According to r²SCAN+rVV10 shifted to the HSE06 gap, Cl10 Ra1 Sr4 (R-3m) has an energy at which direct absorption first reaches 1 per micrometre of 6.94 eV, a calculated E_onset − Eg of 0.45 eV, an energy at which direct absorption first reaches 10 per micrometre of 7.52 eV, an absorption coefficient at 589 nm from direct transitions of 0.00 per μm and a η_max of an ideal 0.5 μm thick solar cell (direct transitions only) of 0.0 %. At the r2SCAN level, Pb_Cr in Cr2 Pd1 Te4 (I4_1/amd) (1 in 8) shows a substitution energy E_sub of 1.05 eV. According to r2SCAN, Ca4 Pd1 Zn3 (Pmm2) has a G of 17.7 GPa, an E-modulus of 45.9 GPa, a negative ratio of transverse to axial strain of 0.30, a D_calc of 3.78 g/cm³, a B of 37.3 GPa and a universal anisotropy index A^U of 0.58. According to revTPSS, Al2 Fe5 W1 (R-3m) (remark: the magnetic order is undecided) has a maximum local magnetic moment of 2.67 Bohr magnetons, a saturation magnetization of 0.50 T, a magnitude of the spin polarization at the Fermi level of 92 % and a lowest energy among non-FM spin configurations, referenced to FM of 5 meV per magnetic atom. At the r²SCAN+SOC level, hole-type charge carriers in O4 Pb1 S1 (Pnma) shows a S at carrier concentration 1e+18 cm⁻³ and T = 300 K of 708 μV/K, a S at carrier concentration 1e+19 cm⁻³ and T = 300 K of 510 μV/K, a S at carrier concentration 1e+20 cm⁻³ and T = 300 K of 314 μV/K and a S at carrier concentration 1e+21 cm⁻³ and T = 300 K of 134 μV/K. At the r²SCAN+rVV10 level, K3 S6 Sn2 U1 (C2/m) shows an electron DOS mass mde of 13 mₑ, an effective density of states in the conduction band at 300 K of 1.1e+21 per cm³, a CB1–CB2 separation within the CBM spin channel of 0.00 eV, a mh* of 0.99 mₑ, an effective hole mass for density of states calculations of 2.5 mₑ and a VB effective density of states at 300 K of 9.8e+19 per cm³. According to r2SCAN, Gd1 Rh1 Te1 (F-43m) has a n(Te 5s) per atom summed over filled states of 1.6, an occupied Te 5s band centre relative to the VBM of -12.42 eV, a n(Te 5p) per atom summed over filled states of 4.2 and an occupied Te 5p band centre relative to the VBM of -4.28 eV. According to HSE06+D3, chalcopyrite ZnSiAs2 has a volume per atom of 20.8 Å³/atom.